First-principles data

Formula  Space group  Functional  Result
GeC  Ama2  DFT-PBEsol  cell volume (Z = 8) 250.6 Å³
Bi1 In1 O4  P2/c, monoclinic  DFT-PBEsol  cell volume (12 atoms) 157.1 Å³
Br4 Mn1 Pb1  P2/m, monoclinic  HSE06+D3  cell volume (Z = 1) 192.6 Å³
Bi1 F5 Hg1  P3m1, trigonal  DFT-r2SCAN  cell volume (Z = 1) 101.4 Å³
Al1 As4 In4 P1  Imm2, orthorhombic  vdW-DF2  cell volume 597.2 Å³; number of formula units Z 2
Ca4B2O6BrCl  P3m1  r2SCAN+D3(BJ)-ATM  cell volume 215.0 Å³; number of formula units Z 1
Y2GeI2  R-3m  MACE-MPA-0+D3(BJ) (machine-learned potential)  cell volume (hexagonal axes) 470.4 Å³; number of formula units Z 3
Cr1 Ga1 Se3  Pnma, orthorhombic  DFT-r2SCAN  cell volume (20 atoms) 482.6 Å³
Co1 Ga1 Rh2  Fm-3m, cubic  DFT-r2SCAN  cell volume (Z = 4) 209.6 Å³
Bi1 Li3  Pm-3n, cubic  DFT-PBE  cell volume (Z = 2) 154.9 Å³; volume per atom 19.36 Å³
Hf1 Si1 Ta1  Pnma, orthorhombic  DFT-PBEsol  cell volume (Z = 4) 206.5 Å³
ordered PbS0.8Se0.2  Immm, orthorhombic  DFT-PBE  cell volume (20 atoms) 553.5 Å³
As1 Nb1  I41md, tetragonal  DFT-r2SCAN  cell volume 141.9 Å³; number of formula units Z 4; volume per atom 17.74 Å³
Pd7 Sc1  Cmmm, orthorhombic  DFT-r2SCAN  cell volume 734.4 Å³; number of formula units Z 6; volume per atom 15.30 Å³
Y4PTeSe2  P2/m  DFT-r2SCAN  cell volume (8 atoms) 200.8 Å³
Ir8 Ta1  I4/mmm, tetragonal  DFT-r2SCAN  cell volume 261.4 Å³; number of atoms in the cell 18; volume per atom 14.52 Å³
Ca2 S3 Sc1  P-3m1, trigonal  DFT-PBEsol  cell volume (6 atoms) 121.1 Å³; volume per atom 20.18 Å³
Al3 B2 In1 N6  P1, triclinic  PET-MAD-S 1.6+D3(BJ) (machine-learned potential)  cell volume 110.6 Å³; number of atoms in the cell 12
B2 Ca1 K1 Pt6  P6/mmm, hexagonal  r2SCAN+rVV10  cell volume (10 atoms) 153.9 Å³; volume per atom 15.39 Å³
Cs2 Pd3 Se4  Fddd, orthorhombic  PET-OMAD-S (machine-learned potential)  cell volume 2032 Å³; number of atoms in the cell 72
delafossite CuGaO2  R-3m, rhombohedral  LAK  cell volume (hexagonal axes, Z = 3) 136.4 Å³
As1 Ba7 Bi2 O2  I4/mmm, tetragonal  r2SCAN+rVV10  cell volume 806.6 Å³; number of atoms in the cell 24
Hf1 N6 Ti4 Zr1  P3m1, trigonal  DFT-PBE  cell volume 124.7 Å³; number of atoms in the cell 12
Ga3AlP3As  Pmm2  GFN1-xTB (tight binding)  cell volume 179.3 Å³; number of formula units Z 1